First-principles data

Formula  Symmetry  Method  Result
Zr6PtSb2 (zirconium platinum antimonide)  P-62m, No. 189  HSE06  conventional cell volume 196.0 Å³; number of formula units Z 1
GeSc2Se2Te2  Imm2, No. 44  PBEsol  volume of the conventional unit cell 356.0 Å³; number of formula units Z 2; volume per atom 25.43 Å³
Ga2VSe4  P-3m1  r²SCAN+rVV10  volume of the conventional unit cell 163.5 Å³; number of formula units Z 1
PtNiTe4  C2/m  LDA  unit cell volume (12 atoms) 272.4 Å³